According to PBEsol, Cd3PBr2Cl (Pm) has a conventional cell volume of 224.8 Å³, a number of atoms in the cell of 7 and a volume per atom of 32.12 Å³.

At the r²SCAN level, tetragonal K2TeF2Cl4 (I4/mmm, tetragonal) shows a conventional cell volume (18 atoms) of 458.4 Å³.

According to r²SCAN, tetragonal TaVO2(PO4)2 (P4/n, tetragonal) has a cell volume of 322.6 Å³, a number of formula units Z of 2 and a volume per atom of 11.52 Å³.

At the PBEsol level, Fe3Co2Pt (P-3m1) shows a unit cell volume (Z = 1) of 72.01 Å³.

According to PBEsol, rhombohedral zinc germanium nitride (R3m, rhombohedral) has a cell volume (hexagonal axes) of 138.0 Å³ and a number of atoms in the cell of 12.

According to r²SCAN, monoclinic NaLi2Ca6N3Te3 (C2/m, monoclinic) has a unit-cell volume of 628.5 Å³ and a number of formula units Z of 2.

According to r2SCAN+rVV10, zinc-blende mercury selenide (F-43m, cubic) has a volume of the conventional unit cell (8 atoms) of 234.0 Å³.

At the PBEsol level, ScMnGa (P4/nmm) shows a cell volume of 99.02 Å³ and a number of atoms in the cell of 6.

According to PBEsol, tetragonal Ti4WC4 (I4/m, tetragonal) has a unit cell volume of 196.3 Å³ and a number of formula units Z of 2.

According to SevenNet-0 (machine-learned potential), GeIrF6 (R-3) has a volume of the unit cell (hexagonal axes) of 309.4 Å³ and a number of formula units Z of 3.

According to r²SCAN, orthorhombic BaSrPt2Ge6 (Amm2, orthorhombic) has a cell volume V of 422.9 Å³ and a number of formula units Z of 2.

At the r2SCAN+rVV10 level, grumiplucite (Bi2HgS4) (C2/m, monoclinic) shows a cell volume of 709.5 Å³ and a number of atoms in the cell of 28.

According to r2SCAN+rVV10, hexagonal La2Ni2Te (P-6m2, hexagonal) has a volume of the unit cell of 124.7 Å³ and a number of formula units Z of 1.

According to MACE-MPA-0 (machine-learned potential), Al8As7Sb (I-42m) has a cell volume of 768.5 Å³ and a number of formula units Z of 2.

At the SevenNet-0 (machine-learned potential) level, cubic TiMnCoGe (F-43m, cubic) shows a conventional cell volume (16 atoms) of 201.6 Å³.

According to PBEsol, tetragonal Au2CuSbS4 (I-42m, tetragonal) has a unit cell volume (16 atoms) of 345.4 Å³.

At the HSE06 level, monoclinic Cu2SiTe3 (Cm, monoclinic) shows a unit cell volume (12 atoms) of 315.7 Å³.

According to r²SCAN, U4TiC3 (R-3m) has a cell volume V (hexagonal axes, Z = 3) of 348.5 Å³ and a volume per atom of 14.52 Å³.

At the r²SCAN level, rhombohedral PdB2SiO6 (R-3, rhombohedral) shows a cell volume V (hexagonal axes, Z = 3) of 263.8 Å³.

According to PET-OMAD-S (machine-learned potential), rock-salt beryllium telluride has a conventional cell volume of 149.0 Å³, a number of atoms in the cell of 8 and a volume per atom of 18.62 Å³.

At the r²SCAN level, monoclinic CaPt4As6 (C2/c, monoclinic) shows a cell volume of 858.0 Å³, a number of formula units Z of 4 and a volume per atom of 19.50 Å³.

According to PBEsol, tetragonal hafnium diantimonide (P4/nmm, tetragonal) has a unit-cell volume of 141.2 Å³ and a number of atoms in the cell of 6.

At the r²SCAN level, Pr3Lu2Au4 (P63/mcm) shows a cell volume (Z = 2) of 463.7 Å³.

At the MACE-MPA-0 (machine-learned potential) level, tetragonal AgIn2BiS2 (I-4m2, tetragonal) shows a unit cell volume (Z = 2) of 355.4 Å³.